Simulation summary

LDA run on Pb2CdS2Se (C2) (remark: doubtful: it includes the strain energy of another functional's geometry) finished: energy relative to the Imm2 ordering = 0.424 meV/atom